First-principles data

At the r²SCAN level, NiPd2 (Immm, no. 71) shows a Bader partial charge averaged over Ni sites of 0.33 e and a Bader partial charge averaged over Pd sites of -0.17 e.
At the r²SCAN level, Ta5Nb6Pd (Immm, no. 71) shows a calculated SOC-corrected band gap of 0.00 eV.
According to r2SCAN+rVV10, La3SnO (C2/m, no. 12) has an unscreened Drude plasma frequency ħω_p of 1.74 eV, a lowest principal unscreened plasma frequency of 1.21 eV, a lowest plasmon energy of 9.03 eV, a solar absorptance of an opaque sample of 51 %, a visible light transmittance of a 10 nm film of 36 % and a hyperbolic bandwidth of 0.00 eV.
At the r²SCAN level, ZrTiCu2Sn4 (P4mm) shows a resistivity × MFP, worst axis of 20.6 ×10⁻¹⁶ Ω m².
At the r²SCAN level, non-crystalline ZrIrSiB (atomic ratio Zr:Ir:Si:B = 56:14:5:25) (remark: a learned potential made the glass) shows a harmonic cV at 100 K of 0.160 J g⁻¹ K⁻¹, a harmonic cV at 150 K of 0.206 J g⁻¹ K⁻¹, a harmonic cV at 200 K of 0.233 J g⁻¹ K⁻¹, a harmonic cV at 250 K of 0.252 J g⁻¹ K⁻¹, a harmonic cV at 300 K of 0.264 J g⁻¹ K⁻¹ and a harmonic cV at 400 K of 0.279 J g⁻¹ K⁻¹.
At the r2SCAN with HSE06 band edges level, Ce on Hf's site in monoclinic HfO2 (P21/c) (remark: further charges may be stable) shows an ε(−/0) − Ev of 3.72 eV and an Ec − ε(−/0) of 1.97 eV.
At the r2SCAN + SOC level, electrons in CaB6 (Pm-3m) (remark: The undoped crystal's own electrons and holes change the coefficient by 10 μV/K or more up to 10²⁰ per cm³ at 300 K, up to 10²⁰ at 600 K and up to 10²⁰ at 900 K, and the second set's often at heavier doping and lower temperature too. Those values, of which some even have their sign reversed, hang on the overlap, and on giving electrons and holes the same relaxation time. r2SCAN can close a real gap. HSE06 gives these bands a gap of 0.37 eV) shows a S (900 K, doping 1e+18 cm⁻³) of 16 uV/K, a S (900 K, doping 1e+19 cm⁻³) of 9 uV/K, a S (900 K, doping 1e+20 cm⁻³) of -49 uV/K and a S (900 K, doping 1e+21 cm⁻³) of -57 uV/K.
At the r²SCAN level, Sr3Ni4Sn4 (Immm, no. 71) shows a DOS at EF with SOC of 0.67 per eV per atom.
At the r²SCAN level, ZrPO4 (Cm) shows a Zr RMS displacement per axis at 298 K of 0.073 Å, a P RMS displacement per axis at 298 K of 0.074 Å and an O RMS displacement per axis at 298 K of 0.100 Å.
According to r²SCAN, D022-Mn3Ge has a D_calc of 7.12 g/cm^3, an energy above the convex hull of competing phases of 7 meV per atom and a cohesive energy of the solid of 3.54 eV per atom.
At the r2SCAN+rVV10 level, C8H10BLiO10 (P-1) shows a shear modulus of elasticity of 5.8 GPa, an elastic modulus (E) of 15.0 GPa, a Poisson ratio of 0.30, a D_calc of 1.64 g/cm^3, a bulk modulus of 11.9 GPa and a universal anisotropy of 2.3.
According to r²SCAN, a neutral Mg interstitial in Mg2ZnGa9 (P4/mmm) (24-atom cell, from the pure elements) (remark: doubtful) has a ΔEf of -0.25 eV.
According to rSCAN, Sr2CaInN3 (P4/mmm, no. 123) (remark: doubtful: it includes the strain energy of another functional's geometry) has a heat of formation of -0.54 eV per atom.
According to r2SCAN+rVV10, Fm-3m MgO(100) on I-43m Li3NbO4(100) has a work of separation per unit area of 2.04 J/m2, a minimum interfacial distance of 2.01 Å and an interface dipole (ID) of -0.311 eV.
According to r2SCAN+rVV10 with dielectric-dependent hybrid r2SCAN band edges, I-42d AgInS2(101) on I-42d CuInSe2(101) (remark: not checked against measurements) has a valence band offset (film relative to the substrate) of -0.78 eV and a conduction band offset (film relative to the substrate) of 0.20 eV.
According to r2SCAN+rVV10, amorphous C54H26Si20 at 1.998 g/cm³ (remark: a learned potential made the glass) has a hydrostatic pressure of 0.1 GPa.